Calculated properties

rhombohedral LiO3Br (R3m); GGA-PBEsol; unit cell volume (hexagonal axes, 15 atoms): 237.5 Å³; volume per atom: 15.84 Å³
cubic Cs3NaCl4 (cesium sodium chloride) (Pm-3m); GGA-PBEsol; unit cell volume: 304.0 Å³; number of formula units Z: 1
hcp Mn (P6_3/mmc); r²SCAN; unit cell volume (2 atoms): 20.84 Å³; volume per atom: 10.42 Å³
orthorhombic Ge9C (Imm2); GGA-PBEsol; unit cell volume (Z = 2): 407.5 Å³; volume per atom: 20.38 Å³